Calculated properties

compound  space group  functional  result
monoclinic WO(PO4)  C2/c, No. 15  r²SCAN+U  unit-cell volume 345.5 Å³; number of formula units Z 4
pyrite-type magnesium dioxide  -  DFT-PBEsol  unit cell volume 113.1 Å³; number of formula units Z 4
hexagonal Be3BN3  P63mc, No. 186  DFT-r2SCAN  volume of the unit cell 91.28 Å³; number of formula units Z 2
hexagonal HfMo2N3  P63/mmc, No. 194  DFT-PBE  conventional cell volume 128.0 Å³; number of atoms in the cell 12
In4C4PH12ClF12  Cm  DFT-r2SCAN  unit-cell volume (Z = 2) 750.7 Å³; volume per atom 11.04 Å³
Ag2Cu3O6  P-1  DFT-r2SCAN  volume of the unit cell (11 atoms) 134.9 Å³
rhombohedral dititanium carbide  R-3m, No. 166  DFT-PBE  conventional cell volume (hexagonal axes) 119.2 Å³; number of formula units Z 3; volume per atom 13.25 Å³
TaRhCuGa  F-43m  DFT-r2SCAN  unit cell volume (Z = 4) 229.6 Å³
tetragonal NaCoSeCl  P4/nmm, No. 129  r²SCAN+rVV10  volume of the unit cell (Z = 2) 167.0 Å³
NaCa2Fe2O5  C2  PBE+U  unit cell volume (Z = 4) 484.0 Å³
hexagonal MoBe2C2  P63/mmc, No. 194  r²SCANh  volume of the conventional unit cell (10 atoms) 80.00 Å³
rhombohedral KWF7  R3, No. 146  DFT-r2SCAN  conventional cell volume (hexagonal axes, 27 atoms) 379.1 Å³; volume per atom 14.04 Å³
tetragonal ZrPt6Ag  P4/mmm, No. 123  EAM (force field)  conventional cell volume (Z = 1) 129.0 Å³
rhombohedral Hf3Si2O10  R-3m, No. 166  PET-OMat-S (machine-learned potential)  cell volume V (hexagonal axes, Z = 3) 440.2 Å³
tetragonal LiNi4O5  I4/m, No. 87  r²SCAN+U  unit cell volume 176.2 Å³; number of formula units Z 2; volume per atom 8.810 Å³
monoclinic Zr3MoN5  P21/m, No. 11  DFT-r2SCAN  unit cell volume (36 atoms) 453.6 Å³
2H-tungsten(IV) telluride  -  DFT (LDA)  volume of the unit cell 145.0 Å³; number of formula units Z 2; volume per atom 24.17 Å³
double perovskite La2ZnPtO6  -  MACE-MPA-0+D3(BJ) (machine-learned potential)  volume of the conventional unit cell (20 atoms) 255.8 Å³; volume per atom 12.79 Å³
tetragonal InAlP2  I-42d, No. 122  rVV10  unit cell volume 377.3 Å³; number of atoms in the cell 16
monoclinic Pd5B2  C2/c, No. 15  DFT-r2SCAN  cell volume (Z = 4) 347.8 Å³; volume per atom 12.42 Å³
orthorhombic WTaRuNi  Pmmm, No. 47  DFT-r2SCAN  volume of the conventional unit cell 57.39 Å³; number of formula units Z 1
triclinic ScInSnAl  P-1, No. 2  HISS  volume of the conventional unit cell (4 atoms) 84.80 Å³
trigonal Co9O  P-3m1, No. 164  DFT-PBE  unit cell volume 221.0 Å³; number of formula units Z 2
tetragonal CaScIn6  P4/mmm, No. 123  DFT-PBEsol  conventional cell volume 187.1 Å³; number of atoms in the cell 8
CoNiSi4  P4/mmm  DFT-PBE  unit-cell volume 78.45 Å³; number of atoms in the cell 6
orthorhombic Sr2Tl2NP  Pmmm, No. 47  PET-OMat-S (machine-learned potential)  unit-cell volume 175.5 Å³; number of atoms in the cell 6
orthorhombic V6WRu  Amm2, No. 38  DFT-r2SCAN  conventional cell volume 216.2 Å³; number of atoms in the cell 16; volume per atom 13.51 Å³
trigonal YNaOS  P3m1, No. 156  SevenNet-0+D3(BJ) (machine-learned potential)  unit cell volume 99.53 Å³; number of formula units Z 1
Ba4Pd2TeS  Imma  DFT-PBEsol  cell volume V 1133 Å³; number of formula units Z 4
orthorhombic Zr3N2  Immm, No. 71  DFT-r2SCAN  unit cell volume (10 atoms) 146.5 Å³
CaYO4  Cm  MACE-MPA-0 (machine-learned potential)  cell volume V (Z = 2) 170.5 Å³
double perovskite Ba2ScTaO6  Fm-3m  DFT-r2SCAN  unit cell volume (40 atoms) 558.8 Å³